- MgZn7Se8 [F-43m], Li on Zn's site, site 4b at 0.5 0.5 0.5, in the growth that favours it most: r2SCAN with HSE06 band edges formation energy in the +1 charge state with the Fermi level at the valence band maximum 1.23 eV, formation energy in the 0 charge state with the Fermi level at the valence band maximum 1.13 eV, formation energy in the -1 charge state with the Fermi level at the valence band maximum 1.26 eV